DFT results

r2SCAN gives Ti₂NiSi₂ (titanium nickel silicide) (C2/m, No. 12) an average Bader volume of Ti of 10.6 Å3, an average Bader volume of Ni of 14.0 Å3 and an average Bader volume of Si of 17.0 Å3.

r2SCAN gives Rb₆Au₄F (rubidium gold fluoride) (P4/mnc, No. 128) an average Bader volume of Rb of 31.1 Å3, an average Bader volume of Au of 46.6 Å3 and an average Bader volume of F of 17.6 Å3.

r2SCAN gives the Hf-Co-Al compound HfCo₅Al₄ (P4/mmm, No. 123) an average Bader volume of Hf of 12.8 Å3, an average Bader volume of Co of 17.6 Å3 and an average Bader volume of Al of 5.7 Å3.

r2SCAN gives CoPdSb₄ (cobalt palladium antimonide) (P2/m, No. 10) an average Bader volume of Co of 13.6 Å3, an average Bader volume of Pd of 19.7 Å3 and an average Bader volume of Sb of 24.6 Å3.

r2SCAN gives the Zn-In compound Zn₂₈In (I4̄3m, No. 217) an average Bader volume of Zn of 14.7 Å3 and an average Bader volume of In of 20.0 Å3.

r2SCAN predicts that CaNbO3 (Pnma) has an average Bader volume of Ca of 11.8 Å3, an average Bader volume of Nb of 10.0 Å3 and an average Bader volume of O of 13.1 Å3.

r2SCAN gives RbCuUS₃ (rubidium copper uranium sulfide) (Cmcm, No. 63) an average Bader volume of Rb of 27.9 Å3, an average Bader volume of Cu of 13.6 Å3, an average Bader volume of U of 19.4 Å3 and an average Bader volume of S of 30.3 Å3.

r2SCAN predicts that the Ti-Nb-Fe compound Ti₃NbFe₈ (R3m, No. 160) has an average Bader volume of Ti of 10.8 Å3, an average Bader volume of Nb of 15.5 Å3 and an average Bader volume of Fe of 14.0 Å3.